Simulation summary

Calculations on PbNd3Hf3SbO14 (P3121) (element: Pb) with r2SCAN, harmonic yield a high-to-low edge ratio of the lowest-lying vibrational band gap at the r2SCAN level (1 if no gap opens) of 1.02, an E_ZPE (r2SCAN) of 59.1 meV per atom, a vibrational contribution to the entropy at 298 K using the r²SCAN functional of 515 J/(mol K), a r2SCAN Pb-projected mean phonon frequency ⟨ω⟩ of 75 cm-1, a Pb-sublattice mean force constant at the r2SCAN level of 102 N/m and a one-dimensional root-mean-square displacement of lead at 0 K from r2SCAN of 0.0378 Å.